Simulation summary

At the r²SCAN+rVV10 level, KTeO3 (Fm-3m, #225) shows a volume of the conventional unit cell (40 atoms) of 538.0 Å³.
At the optB88-vdW level, Sr2Sn4Sb3As (Cm, #8) shows a volume of the conventional unit cell (20 atoms) of 670.2 Å³.
At the HSE level, NbAuAl (Cmcm, #63) shows a volume of the conventional unit cell (12 atoms) of 199.4 Å³ and a volume per atom of 16.62 Å³.
At the GGA-PBE level, Hf3W3Ga2 (R32) shows a volume of the conventional unit cell (hexagonal axes, Z = 3) of 428.4 Å³.
According to r²SCAN+SOC, Mg4La2PtCd (Amm2, #38) has a volume of the conventional unit cell of 400.1 Å³ and a number of atoms in the cell of 16.
At the GGA-PBEsol level, MgZnSeS (Pna21) shows a volume of the conventional unit cell of 359.9 Å³, a number of formula units Z of 4 and a volume per atom of 22.49 Å³.
At the r²SCAN+rVV10 level, LaCN2Br (P21/m, #11) shows a volume of the conventional unit cell of 167.8 Å³, a number of atoms in the cell of 10 and a volume per atom of 16.78 Å³.
At the PET-OMAD-S (machine-learned potential) level, HgSnBi2 (Fm-3m, #225) shows a volume of the conventional unit cell of 435.9 Å³ and a number of atoms in the cell of 16.
At the PET-OMAD-S (machine-learned potential) level, zircon-type ScVO4 (I41/amd) shows a volume of the conventional unit cell of 278.6 Å³ and a number of formula units Z of 4.
According to r²SCAN, Y2B4C (Immm, #71) has a volume of the conventional unit cell of 163.1 Å³ and a number of atoms in the cell of 14.
According to r²SCAN+rVV10, monoclinic Sr2ScSbO6 has a volume of the conventional unit cell of 258.4 Å³ and a number of atoms in the cell of 20.
According to PET-MAD-S 1.6 (machine-learned potential), TaWCrC (P-3m1, #164) has a volume of the conventional unit cell of 104.6 Å³ and a number of atoms in the cell of 8.
According to BEEF-vdW, Zr4SiN5 (R-3m, #166) has a volume of the conventional unit cell (hexagonal axes, 30 atoms) of 342.2 Å³.
According to r²SCAN, Fe (Pmmm, #47) has a volume of the conventional unit cell of 276.9 Å³, a number of atoms in the cell of 23 and a volume per atom of 12.04 Å³.
According to MACE-MPA-0 (machine-learned potential), ZrCoH3 (Cmcm, #63) has a volume of the conventional unit cell (Z = 4) of 157.0 Å³.
According to LDA, Ge2CO2 (I-4m2) has a volume of the conventional unit cell of 113.8 Å³, a number of formula units Z of 2 and a volume per atom of 11.38 Å³.
At the PET-OMAD-S (machine-learned potential) level, GaAl2Sb3 (P3m1, #156) shows a volume of the conventional unit cell of 173.6 Å³, a number of atoms in the cell of 6 and a volume per atom of 28.93 Å³.
At the GGA-PBEsol level, IrSi (Pm-3m) shows a volume of the conventional unit cell (2 atoms) of 26.45 Å³ and a volume per atom of 13.22 Å³.
At the rVV10 level, GaTeI (P-1, #2) shows a volume of the conventional unit cell (Z = 2) of 213.7 Å³.
At the r²SCAN+rVV10 level, Ag3HfCl8 (C222, #21) shows a volume of the conventional unit cell (Z = 2) of 595.0 Å³.
At the BEEF-vdW level, 3R-MoS2 (R3m, #160) shows a volume of the conventional unit cell (hexagonal axes) of 175.2 Å³ and a number of atoms in the cell of 9.
According to PET-MAD-S 1.6 (machine-learned potential), BaInBi (P3m1, #156) has a volume of the conventional unit cell (Z = 1) of 112.8 Å³.
According to PBE+U, Pb4V2O4(Se2O5)(SeO3)4 (Fdd2) has a volume of the conventional unit cell (264 atoms) of 4390 Å³.
At the optB86b-vdW level, Ti2C (P-3m1, #164) shows a volume of the conventional unit cell of 39.24 Å³, a number of atoms in the cell of 3 and a volume per atom of 13.08 Å³.